1. PbAuSiTe$_{3}$ (space group C2/m): rev-vdW-DF2 mass density 6.88 g cm⁻³, E$_{hull}$ (compound itself excluded from the hull) 97 meV/atom
2. Ba2ZnTeO6 (space group R-3m): r²SCAN mass density 6.63 g cm⁻³, E$_{hull}$ (compound itself excluded from the hull) -41 meV/atom, cohesive energy 4.69 eV per atom
3. potassium hexafluoroantimonate(V) (space group Cmcm): PBE mass density 2.08 g cm⁻³, E$_{hull}$ (compound itself excluded from the hull) 13 meV/atom, cohesive energy 3.85 eV per atom [lab value: KSbF6 (cubic, Ia-3): density 3.457 g/cm³]
4. Ag2PdO2 (space group Immm): r²SCAN mass density 8.63 g cm⁻³, E$_{hull}$ (compound itself excluded from the hull) 33 meV/atom, cohesive energy 3.42 eV per atom
5. Ti$_{4}$NiBi$_{2}$ (space group I4/mcm): r²SCAN mass density 8.16 g cm⁻³, cohesive energy 4.33 eV per atom
6. AgCoF$_{3}$ (space group Imma): r²SCAN+U mass density 5.92 g cm⁻³, E$_{hull}$ (compound itself excluded from the hull) -4 meV/atom
7. Li$_{2}$CuF$_{4}$ (space group C2/m): r²SCAN mass density 3.51 g cm⁻³, E$_{hull}$ (compound itself excluded from the hull) 63 meV/atom, cohesive energy 4.04 eV per atom
8. TaOsSi (space group Pnma): r²SCAN mass density 14.95 g cm⁻³, cohesive energy 7.52 eV per atom, N(E$_{F}$) 0.57 per eV per atom
9. Cs$_{2}$CuAuCl$_{6}$ (space group I4/mmm): r²SCAN+rVV10 mass density 4.55 g cm⁻³, E$_{hull}$ (compound itself excluded from the hull) -9 meV/atom, cohesive energy 3.15 eV per atom
10. chromium monoxide (space group P4$_{2}$/m): r²SCAN+U mass density 5.14 g cm⁻³, E$_{hull}$ (compound itself excluded from the hull) 149 meV/atom
11. Sc5Be6Si6 (space group P-31m): PBE mass density 2.91 g cm⁻³, E$_{hull}$ (compound itself excluded from the hull) 119 meV/atom, cohesive energy 4.55 eV per atom, N(E$_{F}$) 0.45 per eV per atom
12. beta-molybdenum digermanide: r²SCAN mass density 8.88 g cm⁻³, E$_{hull}$ (compound itself excluded from the hull) 47 meV/atom, cohesive energy 4.56 eV per atom, N(E$_{F}$) 0.12 per eV per atom [lab value: density 8.91 g/cm³ (β, MoSi2 type, calculated from X-ray cell)]
13. Tl$_{2}$Mn(SeO$_{3}$)$_{2}$ (space group R-3m): r²SCAN mass density 6.63 g cm⁻³, cohesive energy 3.80 eV per atom
14. HgAl$_{2}$Te$_{4}$ (space group P2$_{1}$/m): r²SCAN+rVV10 mass density 5.62 g cm⁻³, cohesive energy 3.01 eV per atom [lab value: HgAl2Te4 (defect chalcopyrite (uncertain), I-4): density 5.81 g/cm³]
15. LaBeGa (space group P-6m2): LDA mass density 5.96 g cm⁻³, N(E$_{F}$) 1.19 per eV per atom
16. HgNbO$_{3}$ (space group I4$_{1}$22): r²SCAN mass density 7.43 g cm⁻³, E$_{hull}$ (compound itself excluded from the hull) 15 meV/atom, cohesive energy 5.23 eV per atom